r2SCAN run on BeThO3 (space group Pm-3m), (310) surface finished: γ_surf = 0.82 J/m^2
PET-OMAD-S (machine-learned potential) run on Sc5Ag4In (space group P4/mmm), (110) surface plane, 4.8 Å thick finished: γ_surf = 1.14 J/m^2
r2SCAN run on VW (space group Pm-3m), (211) surface plane finished: γ_surf = 3.43 J/m^2
r2SCAN run on KIr2PtGa4 (space group P4/mmm), (101) surface finished: γ_surf = 0.66 J/m^2